[DFT (r2SCAN)] Ti3MoC4 (C2/m, #12): formation energy per atom = -0.84 eV atom⁻¹
[rev-vdW-DF2] InSbGeTe4 (R3m, #160): formation energy per atom = -0.16 eV atom⁻¹
[DFT (r2SCAN)] W2MoSi6 (Fmmm): formation energy per atom = -0.37 eV atom⁻¹
[optB86b-vdW] ScSe2S (Cmcm, #63): formation energy per atom = -1.17 eV atom⁻¹
[DFT (r2SCAN)] perovskite LuGaO3: formation energy per atom = -2.97 eV atom⁻¹
[DFT (PBEsol)] RuCo3Si8 (Cmmm, #65): formation energy per atom = -0.51 eV atom⁻¹
[DFT (r2SCAN)] BaMg3Hg2 (C2/m): formation energy per atom = -0.34 eV atom⁻¹
[r2SCAN+rVV10] AlBSF4 (P21/c): formation energy per atom = -2.80 eV atom⁻¹
[DFT (r2SCAN)] Sr6Sn2O (P-3m1, #164): formation energy per atom = -1.11 eV atom⁻¹
[TM] MnGa2BiO8 (Cmmm, #65) (remark: doubtful: it includes the strain energy of another functional's geometry): formation energy per atom = -1.47 eV atom⁻¹
[DFT (PBEsol)] lithium monoboride (P6_3/mmc, #194): formation energy per atom = -0.14 eV atom⁻¹
[DFT (r2SCAN)] Rb4V6O12(TeO6)(TeO3)2 (R-3c, #167): formation energy per atom = -2.15 eV atom⁻¹
[DFT (r2SCAN)] CaLaNi6Pd2B2 (P6/mmm, #191): formation energy per atom = -0.43 eV atom⁻¹
[DFT (PBEsol)] Ga4P3Sb (Amm2, #38): formation energy per atom = -0.27 eV atom⁻¹
[r2SCAN+rVV10] BaAl4Se7 (Pmn2_1, #31): formation energy per atom = -1.29 eV atom⁻¹
[hybrid DFT (HSE06)] Cd2Ga2Sn3 (C2/c), P-1 order with 75% unlike pairs (remark: doubtful: it includes the strain energy of another functional's geometry): formation energy per atom = 0.13 eV atom⁻¹
[DFT (r2SCAN)] La4AgIn3 (P4/mmm, #123): formation energy per atom = -0.55 eV atom⁻¹
[DFT (r2SCAN)] ZrZn11Al (C2/m, #12): formation energy per atom = -0.14 eV atom⁻¹
[rSCAN] In2Ga2NP2As (Pmm2, #25) (remark: doubtful: it includes the strain energy of another functional's geometry): formation energy per atom = -0.26 eV atom⁻¹
[r2SCAN+rVV10] antifluorite rubidium sulphide: formation energy per atom = -1.23 eV atom⁻¹; vs measured: formation enthalpy = -83.2 kcal/mol (298 K)
[r2SCAN+rVV10] YbAgS2 (I4_1/amd, #141): formation energy per atom = -1.40 eV atom⁻¹
[r2SCAN+rVV10] Cs2Sr2BiSb (P4mm, #99): formation energy per atom = -0.95 eV atom⁻¹
[DFT (r2SCAN)] AlSiP (R3m, #160): formation energy per atom = -0.44 eV atom⁻¹
[DFT (r2SCAN)] MgLa2Y (P4mm, #99): formation energy per atom = -0.04 eV atom⁻¹
[DFT (PBEsol)] La2Zr2O5Te2 (I4/mmm): formation energy per atom = -2.92 eV atom⁻¹
[DFT (r2SCAN)] Hf4CoPt (I422, #97): formation energy per atom = -0.49 eV atom⁻¹
[DFT (r2SCAN)] Ca2SnF8 (C2/m, #12): formation energy per atom = -3.56 eV atom⁻¹
[r2SCAN+rVV10] Na2AuCoO4 (Cm): formation energy per atom = -1.17 eV atom⁻¹
[DFT (r2SCAN)] Y2Pt3AuSi4 (P-4m2, #115): formation energy per atom = -1.04 eV atom⁻¹
[SCAN+rVV10] ZnHg2SeTe2 (P3m1, #156): formation energy per atom = -0.24 eV atom⁻¹
[DFT (r2SCAN)] LiAc2IrO6 (P2_1/c, #14): formation energy per atom = -2.59 eV atom⁻¹
[WC] ZrTiVN4 (Cmc2_1, #36) (remark: doubtful: it includes the strain energy of another functional's geometry): formation energy per atom = -1.71 eV atom⁻¹